Simulation summary

PBEsol+DMFT run on ScCo2Sn in Fm-3m, at 10 gigapascals finished: maximum PM-phase persistent d-shell moment = 0.432 Bohr magnetons, largest instantaneous d-shell magnetic moment = 1.405 Bohr magnetons, quasiparticle mass enhancement 1/Z = 1.889
PBEsol+DMFT run on Pt3PdNi4 in P4mm finished: maximum PM-phase persistent d-shell moment = 0.509 Bohr magnetons, largest instantaneous d-shell magnetic moment = 1.069 Bohr magnetons, quasiparticle mass enhancement 1/Z = 1.802
PBEsol+DMFT run on TiW5 in C2/m finished: maximum PM-phase persistent d-shell moment = 0.077 Bohr magnetons, largest instantaneous d-shell magnetic moment = 1.587 Bohr magnetons, quasiparticle mass enhancement 1/Z = 1.029
PBEsol+DMFT run on W2V2STe7 in P3m1 finished: maximum PM-phase persistent d-shell moment = 0.746 Bohr magnetons, largest instantaneous d-shell magnetic moment = 1.997 Bohr magnetons, quasiparticle mass enhancement 1/Z = 1.630
PBEsol+DMFT run on LiMgFeO3 in Imm2, +1.5% uniaxial strain along [001] finished: maximum PM-phase persistent d-shell moment = 4.704 Bohr magnetons, largest instantaneous d-shell magnetic moment = 4.730 Bohr magnetons
PBEsol+DMFT run on Co3CuAl2 in P3m1, at 1.5 gigapascals finished: maximum PM-phase persistent d-shell moment = 0.547 Bohr magnetons, largest instantaneous d-shell magnetic moment = 1.511 Bohr magnetons, quasiparticle mass enhancement 1/Z = 1.819
PBEsol+DMFT run on MnIrSn in F-43m finished: maximum PM-phase persistent d-shell moment = 3.779 Bohr magnetons, largest instantaneous d-shell magnetic moment = 3.909 Bohr magnetons
PBEsol+DMFT run on Pt2PdNi3 (11-20) in P3m1, 4.0 Å thick finished: maximum PM-phase persistent d-shell moment = 0.770 Bohr magnetons, largest instantaneous d-shell magnetic moment = 1.054 Bohr magnetons
PBEsol+DMFT run on LaCoH6 in R-3m finished: maximum PM-phase persistent d-shell moment = 0.035 Bohr magnetons, largest instantaneous d-shell magnetic moment = 1.231 Bohr magnetons
PBEsol+DMFT run on Pd6NiAg in P4/mmm, +1% uniaxial deformation along [001], cell otherwise fixed finished: maximum PM-phase persistent d-shell moment = 0.866 Bohr magnetons, largest instantaneous d-shell magnetic moment = 1.049 Bohr magnetons
PBEsol+DMFT run on Ta2TiFe3Co3Si3 in Imm2 finished: maximum PM-phase persistent d-shell moment = 0.651 Bohr magnetons, largest instantaneous d-shell magnetic moment = 1.746 Bohr magnetons, quasiparticle mass enhancement 1/Z = 2.108
PBEsol+DMFT run on Ti2AlC MAX phase in P63/mmc finished: maximum PM-phase persistent d-shell moment = 0.084 Bohr magnetons, largest instantaneous d-shell magnetic moment = 1.553 Bohr magnetons, quasiparticle mass enhancement 1/Z = 1.103
PBEsol+DMFT run on HfTiAu2 in P4mm finished: maximum PM-phase persistent d-shell moment = 0.125 Bohr magnetons, largest instantaneous d-shell magnetic moment = 1.647 Bohr magnetons, quasiparticle mass enhancement 1/Z = 1.091
PBEsol+DMFT run on Pt6Ni5P (010) in Immm, 10.4 Å thick finished: maximum PM-phase persistent d-shell moment = 0.779 Bohr magnetons, largest instantaneous d-shell magnetic moment = 1.071 Bohr magnetons, quasiparticle mass enhancement 1/Z = 2.653
PBEsol+DMFT run on Hf3MoRu2 in P4/mmm finished: maximum PM-phase persistent d-shell moment = 0.228 Bohr magnetons, largest instantaneous d-shell magnetic moment = 1.771 Bohr magnetons, quasiparticle mass enhancement 1/Z = 1.116
PBEsol+DMFT run on Sr2CuO2ClBr in I4mm finished: maximum PM-phase persistent d-shell moment = 0.814 Bohr magnetons, largest instantaneous d-shell magnetic moment = 0.923 Bohr magnetons
PBEsol+DMFT run on PtFe4Ni3 in C2, +1.5% uniaxial strain along [100] finished: maximum PM-phase persistent d-shell moment = 2.219 Bohr magnetons, largest instantaneous d-shell magnetic moment = 2.588 Bohr magnetons
PBEsol+DMFT run on Mn3Si in Fm-3m finished: maximum PM-phase persistent d-shell moment = 2.223 Bohr magnetons, largest instantaneous d-shell magnetic moment = 2.699 Bohr magnetons
PBEsol+DMFT run on Sc2MnCo3 in P-3m1, with the lattice vectors of Sc2MnRh3 finished: maximum PM-phase persistent d-shell moment = 3.705 Bohr magnetons, largest instantaneous d-shell magnetic moment = 3.836 Bohr magnetons
PBEsol+DMFT run on MnNi5 in P-62m, ε_biax = -2.25% in the (0001) plane, all other strains zero finished: maximum PM-phase persistent d-shell moment = 3.188 Bohr magnetons, largest instantaneous d-shell magnetic moment = 3.431 Bohr magnetons
PBEsol+DMFT run on Fe3Ga in Pm-3n, Co-on-Fe substitution (Co_Fe), 1 out of 24 finished: maximum PM-phase persistent d-shell moment = 1.961 Bohr magnetons, largest instantaneous d-shell magnetic moment = 2.428 Bohr magnetons
PBEsol+DMFT run on Hf2ZrTiN2 in Pm, SL with (m, n) = (1, 1) finished: maximum PM-phase persistent d-shell moment = 0.110 Bohr magnetons, largest instantaneous d-shell magnetic moment = 1.468 Bohr magnetons, quasiparticle mass enhancement 1/Z = 1.049
PBEsol+DMFT run on SrCu2O3 in Pmmn, -3% uniaxial deformation along [001] finished: maximum PM-phase persistent d-shell moment = 0.794 Bohr magnetons, largest instantaneous d-shell magnetic moment = 0.920 Bohr magnetons
PBEsol+DMFT run on Mn2OsSn in F-43m, with the lattice vectors of Mn2FeSn finished: maximum PM-phase persistent d-shell moment = 3.367 Bohr magnetons, largest instantaneous d-shell magnetic moment = 3.567 Bohr magnetons
PBEsol+DMFT run on MnFe2Ni5 in Cmmm finished: maximum PM-phase persistent d-shell moment = 3.037 Bohr magnetons, largest instantaneous d-shell magnetic moment = 3.328 Bohr magnetons
PBEsol+DMFT run on Na3VTe4 in I-43m finished: maximum PM-phase persistent d-shell moment = 0.096 Bohr magnetons, largest instantaneous d-shell magnetic moment = 1.822 Bohr magnetons
PBEsol+DMFT run on MnZnCu2Te4 in P-42m (remark: not the ground state) finished: maximum PM-phase persistent d-shell moment = 3.781 Bohr magnetons, largest instantaneous d-shell magnetic moment = 3.906 Bohr magnetons
PBEsol+DMFT run on Hf4Cr in I4/m finished: maximum PM-phase persistent d-shell moment = 0.551 Bohr magnetons, largest instantaneous d-shell magnetic moment = 1.946 Bohr magnetons, quasiparticle mass enhancement 1/Z = 1.163
PBEsol+DMFT run on BaMg2LaFe in P4/mmm, +2% (001) biaxial strain finished: maximum PM-phase persistent d-shell moment = 0.570 Bohr magnetons, largest instantaneous d-shell magnetic moment = 1.786 Bohr magnetons, quasiparticle mass enhancement 1/Z = 1.326
PBEsol+DMFT run on rock-salt CoO, +1.6% (110) biaxial strain (remark: not the ground state) finished: maximum PM-phase persistent d-shell moment = 2.858 Bohr magnetons, largest instantaneous d-shell magnetic moment = 2.882 Bohr magnetons
PBEsol+DMFT run on Li2GaMnSe4 in P2/m finished: maximum PM-phase persistent d-shell moment = 3.996 Bohr magnetons, largest instantaneous d-shell magnetic moment = 4.111 Bohr magnetons
PBEsol+DMFT run on ZrRu3O8 in Immm, with the lattice vectors of TiRu3O8 finished: maximum PM-phase persistent d-shell moment = 1.127 Bohr magnetons, largest instantaneous d-shell magnetic moment = 1.913 Bohr magnetons, quasiparticle mass enhancement 1/Z = 2.270